La2GeSi (Amm2) was studied in HSE12, where its density of states N(E) averaged over approximately E_F ± 0.2 eV equals 0.580 states/eV per atom and its ⟨v_F⟩ equals 3.949 10⁵ m/s.